a-Co$_{88}$Y$_7$P$_5$ was studied in r2SCAN (remark: a learned potential made the glass), where its gravimetric density equals 8.165 g/cm^3 and its energy of formation equals -0.007 eV/atom.